Q: What does r2SCAN meta-GGA give for Ti12SnSb3 (Pmmm)?
A: The volume of the unit cell is 287.4 Å³ and the number of atoms in the cell is 16.

Q: What does r2SCAN meta-GGA give for rock-salt PbTe (Fm-3m)?
A: The cell volume V is 278.9 Å³ and the number of formula units Z is 4.

Q: What does DFT (PBEsol) give for CoPdMn2 (R-3m)?
A: The unit cell volume (hexagonal axes) is 152.3 Å³, the number of formula units Z is 3 and the volume per atom is 12.69 Å³.

Task: estimate the r²SCAN+rVV10 result for TiV5Pt2 (P-4m2).
Answer: unit-cell volume 111.1 Å³, number of atoms in the cell 8 and volume per atom 13.89 Å³

Q: What does r2SCAN meta-GGA give for ZrVP (P-62m) (remark: doubtful)?
A: The cell volume V (Z = 3) is 139.7 Å³.

Q: What does DFT-LDA give for SrC2 (C2/m)?
A: The cell volume V (12 atoms) is 216.3 Å³ and the volume per atom is 18.03 Å³.

Q: What does HSE06 hybrid DFT give for CdZnS2 (Pmc2_1)?
A: The unit cell volume is 180.7 Å³, the number of formula units Z is 2 and the volume per atom is 22.59 Å³.

Task: estimate the DFT (PBE) result for NaLiSe (F-43m).
Answer: unit-cell volume 273.5 Å³, number of atoms in the cell 12 and volume per atom 22.80 Å³

Task: estimate the MS2 result for orthorhombic LaGaO3.
Answer: volume of the conventional unit cell (Z = 4) 235.8 Å³

Q: What does DFT (PBE) give for Cd3HgS4 (Cm)?
A: The unit-cell volume is 423.4 Å³ and the number of formula units Z is 2.

Task: estimate the r²SCAN+D3(BJ) result for Mg3Sn2ZnO6 (P4mm).
Answer: volume of the unit cell 188.1 Å³, number of atoms in the cell 12 and volume per atom 15.67 Å³

Q: What does rev-vdW-DF2 give for TaSi4C3Ge2 (P3m1)?
A: The volume of the unit cell (Z = 1) is 139.7 Å³.

Q: What does DFT (PBEsol) give for DyAgCu4 (I-4m2)?
A: The cell volume is 173.7 Å³ and the number of atoms in the cell is 12.

Task: estimate the r²SCAN+rVV10 result for ThCr2Si2-type BaCu2S2.
Answer: cell volume V 188.0 Å³ and number of formula units Z 2

Task: estimate the PET-MAD-S 1.6+D3(BJ) (machine-learned potential) result for Li2SrSnSe4 (I-42m).
Answer: unit cell volume (16 atoms) 399.3 Å³

Task: estimate the DFT (PBEsol) result for δ-TaN (Fm-3m).
Answer: unit cell volume 84.01 Å³ and number of formula units Z 4

Q: What does optB86b-vdW give for Ba4O3 (R-3m)?
A: The volume of the unit cell (hexagonal axes) is 536.8 Å³ and the number of atoms in the cell is 21.

Task: estimate the HSE06 hybrid DFT result for Ba2SrSi3O9 (R-3m).
Answer: volume of the unit cell (hexagonal axes) 513.3 Å³, number of atoms in the cell 45 and volume per atom 11.41 Å³

Task: estimate the DFT-LDA result for CdGaAsSe (R3m).
Answer: volume of the conventional unit cell (hexagonal axes, Z = 3) 294.6 Å³

Q: What does PET-MAD-S 1.6 (machine-learned potential) give for Cs2Au2Br5I (Fmm2)?
A: The volume of the conventional unit cell is 1431 Å³, the number of formula units Z is 4 and the volume per atom is 35.77 Å³.

Q: What does PET-MAD-S 1.6 (machine-learned potential) give for ZrNbN2 (P3m1)?
A: The cell volume (Z = 3) is 138.1 Å³.

Q: What does MACE-MPA-0 (machine-learned potential) give for Ca3CdO4 (Pm-3m)?
A: The unit cell volume (Z = 1) is 111.5 Å³.

Task: estimate the HSEsol result for CsNa5Te3 (P4_2/mnm).
Answer: unit cell volume (36 atoms) 1330 Å³

Q: What does rSCAN give for TiCo2Ta (P4/mmm) (remark: not the ground state; doubtful)?
A: The unit cell volume is 55.51 Å³ and the number of formula units Z is 1.